Calculated properties

Al2SiO5(001) covered by rhodium(001) by r2SCAN+rVV10 (remark: this method failed a lab check: a work of adhesion's change between two substrates) -> interfacial cleavage energy 1.22 J/m², work of adhesion (capped at twice the metal surface energy) 1.22 J/m², wetting angle 127 deg
scheelite calcium tungstate (001)/pyrochlore gadolinium titanate (100) by r2SCAN+rVV10 -> work of separation (WoS) 1.31 J/m², shortest interatomic distance across the interface 2.15 Å, interface dipole (ID) 0.310 eV